| formula | symmetry | case | functional | remark | result |
|---|---|---|---|---|---|
| LaSb$_{5}$O$_{12}$ | #166 | T = 600 K | r²SCAN | - | lattice thermal conductivity along the a axis within a single 100 nm grain 2.6 W m⁻¹ K⁻¹; lattice thermal conductivity κ$_{L}$ of an individual 100 nm crystallite along the b axis 2.6 W m⁻¹ K⁻¹; lattice thermal conductivity along the c axis within a single 100 nm grain 1.5 W m⁻¹ K⁻¹ |
| SnGeO4 | I41md | at 600 K | r²SCAN | - | phonon frequency below which 50% of the heat is carried 91 cm^-1; phonon frequency below which 90% of the heat is carried 272 cm^-1 |
| TlSrAlF$_{6}$ | #74 | - | r²SCAN | - | bandgap (r2SCAN, SOC not included) 5.67 eV |
| CeMg2Si2-type BaPd$_{2}$As$_{2}$ | - | - | r²SCAN | - | magnetic moment 0.0 μ_B/atom |
| AgMnS$_{2}$ | #160 | - | HSE06 | doubtful: the result may owe much to the strain of another method's geometry | magnetic moment 0.5 μ_B/atom |
| AuAlSe2 | R3m | - | SevenNet-0 (machine-learned potential) | without LO-TO splitting | maximum zone-center phonon frequency (no LO-TO splitting) 334 cm^-1 |
| diamond (111) with a CaBi$_{2}$ overlayer | - | - | r²SCAN | - | interfacial energy per unit area (γ$_{int}$) 3.88 J/m^2 |
| Li$_{2}$BeSiS$_{4}$ | #82 | - | r²SCAN | - | mass density 2.09 g/cc; energy relative to the most stable decomposition products -12 meV/atom; crystal binding energy relative to isolated atoms 4.15 eV/atom |
| Fr$_{2}$WF$_{7}$ | #15 | - | r²SCAN+U | - | E$_{hull}$ 0.0 meV/atom; mass density 6.45 g/cc |
| Sc3Pt2Sn3 | P-62m | (10-10) surface, 6.4 Å film | r²SCAN | - | γ$_{surf}$ 1.4 J/m^2 |
| IrNi4Ag | P3m1 | - | PBEsol | - | magnetic moment 0.5 μ_B/atom |
| CaAgGe | #44 | - | r²SCAN | - | DOS(E$_{F}$) 0.30 per eV per atom |
| non-crystalline lanthanum aluminum hafnium oxynitride (Al/(La+Al+Hf) = 0.14, Hf/(La+Al+Hf) = 0.05, N/(N+O) = 0.05) | - | - | r²SCAN+rVV10 | a learned potential made the glass | ρ 6.098 g/cc; E-modulus 77.870 GPa; average cation CN 6.149; average distance between bonded atoms 2.392 angstrom; energy of formation -3.508 eV/atom |
| Ac$_{2}$Ga$_{2}$S | #166 | - | r²SCAN+rVV10 | - | reflectivity at 450 nm 39 %; reflectivity at 550 nm 45 %; reflectivity at 633 nm 46 %; reflectivity at 650 nm 46 % |
| YLuCr2O8 | I-4m2 | spins ferromagnetic | PBEsol | - | atomic volume 13 A^3/atom |
| bixbyite In2O3 | Ia-3 | - | r²SCAN+D4 | - | static k value 10 |